{"formula": "SrLa2Ta2O3N4", "sg": "Cmc21", "xc": "HSE06 with spin-orbit coupling", "band gap with spin-orbit coupling in HSE06 [eV]": 1.77, "spin splitting at the valence edge in HSE06 [meV]": 98, "spin splitting at the conduction edge in HSE06 [meV]": 2, "linear coefficient of the conduction edge's spin splitting in HSE06 [eV Å]": 0.16, "share of Rashba's pattern in the conduction edge's spins in HSE06 [%]": 45, "share of the conduction edge's spins on one axis in HSE06 [%]": 100}
{"formula": "rhombohedral Cs₃RbPb₅Po(CO₃)₄F₄", "sg": "R3m", "xc": "HSE06 with spin-orbit coupling", "band gap with spin-orbit coupling in HSE06 [eV]": 1.00, "spin splitting at the valence edge in HSE06 [meV]": 1059, "valley splitting of the valence edge in HSE06 [meV]": 1059}
{"formula": "trigonal AgTaS₃", "sg": "P3₁", "xc": "HSE06 with spin-orbit coupling", "band gap with spin-orbit coupling in HSE06 [eV]": 1.61, "spin splitting at the valence edge in HSE06 [meV]": 10, "linear coefficient of the valence edge's spin splitting in HSE06 [eV Å]": 0.10, "share of Rashba's pattern in the valence edge's spins in HSE06 [%]": 10, "share of the valence edge's spins on one axis in HSE06 [%]": 63, "overall share of the valence edge's spins on one axis in HSE06 [%]": 61}